## TiVAl4 in I41md
DFT-PBEsol results
magnetic moment: 0.00 μB per atom